DFT results

[DFT-r2SCAN] La₁₂Co₆Ge (space group Im3̄): energy above the convex hull = 93 meV per atom, cohesive energy = 4.26 eV/atom, DOS at EF = 0.64 per eV per atom, unenhanced Sommerfeld coefficient γ = 28.9 mJ/(mol K²), mass per unit volume = 6.71 g/cc
[DFT-r2SCAN] ScAsO3 (space group R3m): entropy of lattice vibrations at 50 K = 7.5 J/(mol K), entropy of lattice vibrations at 100 K = 26.0 J/(mol K), entropy of lattice vibrations at 200 K = 65.0 J/(mol K), entropy of lattice vibrations at 298 K = 99.5 J/(mol K), entropy of lattice vibrations at 600 K = 174.0 J/(mol K), entropy of lattice vibrations at 1000 K = 234.5 J/(mol K)
[PBEsol+DMFT] Sc₃Ru₂PdIn₃ (space group P6̄2m), (101̄0) surface, 13.2 Å film: Sommerfeld parameter γ = 19.764 mJ/(mol K²)
[DFT-r2SCAN] Pd₃BiP (space group Pnma): energy above the convex hull = 63 meV per atom, cohesive energy = 3.95 eV/atom, DOS at EF = 0.45 per eV per atom, unenhanced Sommerfeld coefficient γ = 5.35 mJ/(mol K²), mass per unit volume = 10.6 g/cc, E_form (SOC) = -0.333 eV/atom
[DFT-r2SCAN] Gd₁₁Y₅O₂₄ (space group C2): entropy of lattice vibrations at 50 K = 60 J/(mol K), entropy of lattice vibrations at 100 K = 224 J/(mol K), entropy of lattice vibrations at 200 K = 584 J/(mol K), entropy of lattice vibrations at 298 K = 888 J/(mol K), entropy of lattice vibrations at 600 K = 1516 J/(mol K), entropy of lattice vibrations at 1000 K = 2008 J/(mol K)
[r2SCAN+rVV10] amorphous Hf–Si–Al–Ti–O (18.3 at.% Hf, 8.1 at.% Si, 3.7 at.% Al, 3.7 at.% Ti and 66 at.% O) (remark: a learned potential made the glass): lattice vibrational entropy at 300 K = 2.15 k_B per atom, vibrational zero-point energy = 79.6 meV per atom
[PBEsol+DMFT] WCo₂Al (space group P4/mmm), (110) surface, 3.8 Å film: Sommerfeld parameter γ = 9.752 mJ/(mol K²)
[PBEsol+DMFT] AlIrNiGa (space group F4̄3m): Sommerfeld parameter γ = 5.188 mJ/(mol K²)
[DFT-r2SCAN] half-Heusler DyPdBi: heat capacity at 50 K and constant volume = 37.5 J/(mol K), heat capacity at 100 K and constant volume = 61.5 J/(mol K), heat capacity at 200 K and constant volume = 71.1 J/(mol K), heat capacity at 298 K and constant volume = 73.2 J/(mol K), heat capacity at 600 K and constant volume = 74.4 J/(mol K), heat capacity at 1000 K and constant volume = 74.7 J/(mol K)
[DFT-r2SCAN] Na₈VAs₄ (space group Fd3̄m): energy above the convex hull = 0.0 meV per atom, cohesive energy = 2.49 eV/atom, DOS at EF = 0.17 per eV per atom, unenhanced Sommerfeld coefficient γ = 5.1 mJ/(mol K²), mass per unit volume = 2.79 g/cc
[DFT-r2SCAN] La₂RhIr₃Si₄ (space group P4̄m2): energy above the convex hull = 0.0 meV per atom, cohesive energy = 6.46 eV/atom, DOS at EF = 0.38 per eV per atom, unenhanced Sommerfeld coefficient γ = 8.9 mJ/(mol K²), mass per unit volume = 10.06 g/cc, E_form (SOC) = -1.119 eV/atom
[DFT-r2SCAN] GdBi₂O₄Cl (space group P4/mmm): entropy of lattice vibrations at 50 K = 24.8 J/(mol K), entropy of lattice vibrations at 100 K = 74.4 J/(mol K), entropy of lattice vibrations at 200 K = 158.4 J/(mol K), entropy of lattice vibrations at 298 K = 222.4 J/(mol K), entropy of lattice vibrations at 600 K = 350.4 J/(mol K), entropy of lattice vibrations at 1000 K = 449.6 J/(mol K)
[DFT-r2SCAN] YMnGe3 (space group P63/mmc): energy above the convex hull = 116 meV per atom, cohesive energy = 4.18 eV/atom, DOS at EF = 0.41 per eV per atom, unenhanced Sommerfeld coefficient γ = 4.80 mJ/(mol K²), mass per unit volume = 6.42 g/cc
[DFT-r2SCAN] PdPt₆Ge (space group Fmmm): energy above the convex hull = 73 meV per atom, cohesive energy = 5.37 eV/atom, DOS at EF = 1.17 per eV per atom, unenhanced Sommerfeld coefficient γ = 22.08 mJ/(mol K²), mass per unit volume = 18.41 g/cc, E_form (SOC) = -0.101 eV/atom
[r2SCAN+rVV10] amorphous Na–O–B (25 at.% Na, 50 at.% O and 25 at.% B) (remark: a learned potential made the glass): lattice vibrational entropy at 300 K = 2.27 k_B per atom, vibrational zero-point energy = 96.5 meV per atom
[DFT-r2SCAN] Sr₂MnO₃S (space group P4/nmm): energy above the convex hull = 121 meV per atom, cohesive energy = 5.08 eV/atom, DOS at EF = 0.14 per eV per atom, unenhanced Sommerfeld coefficient γ = 2.31 mJ/(mol K²), mass per unit volume = 4.92 g/cc